According to r²SCAN, the lithium samarium dysprosium selenide Li3SmDy2Se6 (C2/m) has a formation energy per atom of -1.96 eV per atom.
According to r²SCAN, Cd2OS (Cmc2_1) has a formation energy per atom of -0.94 eV per atom.
According to PET-OMat-S (machine-learned potential), the gold rhodium sulfide AuRhS2 (P2/c) has a formation energy per atom of -0.35 eV per atom.
According to GGA-PBEsol, InSeF (C2/m) (remark: doubtful: it includes the strain energy of another functional's geometry) has a formation energy per atom of -1.36 eV per atom.